- Ba₃LaO₁₆Y₈ (space group Pmn2₁): r2SCAN unit-cell volume (56 atoms) 858.5 Å³
- Pd2Si (space group Fm-3m): optB86b-vdW cell volume (12 atoms) 184.9 Å³, volume per atom 15.41 Å³
- cubic RuSe₂: r2SCAN+D3(BJ) unit cell volume 209.9 Å³, number of formula units Z 4
- AsBrCdS₂ (space group C2/m): MACE-MPA-0 (machine-learned potential) cell volume V (20 atoms) 508.6 Å³, volume per atom 25.43 Å³
- CoMn₂Si₃ (space group Cmmm): PBEsol (remark: not the ground state) volume of the conventional unit cell (Z = 2) 156.4 Å³
- AgAl₁₀Cu (space group C2/m): r2SCAN+rVV10 unit cell volume 372.9 Å³, number of atoms in the cell 24
- CdMg₃Te₆Zn₂ (space group P3m1): r2SCAN cell volume V (Z = 1) 387.2 Å³, volume per atom 32.26 Å³
- alpha-cristobalite GeO2 (space group P41212): PBEsol unit cell volume 178.3 Å³, number of formula units Z 4
- KNbS₂ (space group P6̄m2): r2SCAN volume of the unit cell 80.60 Å³, number of atoms in the cell 4
- Fe₁₃Ni₃ (space group P4/mmm): MEAM (force field) cell volume (Z = 1) 186.9 Å³
- AsSSc₂ (space group R3̄m): LDA volume of the unit cell (hexagonal axes, Z = 3) 214.6 Å³
- AuAs3O8 (space group C2/m): r2SCAN (remark: doubtful: two programs disagree under PBEsol) volume of the conventional unit cell (Z = 2) 346.5 Å³
- GaPd₃Sc₂ (space group P3̄m1): r2SCAN cell volume 199.0 Å³, number of atoms in the cell 12
- AuO₆ScSr₂ (space group Fm3̄m): MACE-MPA-0 (machine-learned potential) unit cell volume 536.9 Å³, number of atoms in the cell 40
- double perovskite MnNiO₆Tl₂: r2SCAN+U unit cell volume (20 atoms) 219.8 Å³, volume per atom 10.99 Å³
- BSb (space group F-43m): r2SCANh cell volume V 143.4 Å³, number of formula units Z 4